## MgMoNiO<sub>9</sub>P<sub>2</sub> [Pnma]
r²SCAN+U results
energy above hull: 67 meV/atom
density: 3.83 g/cm³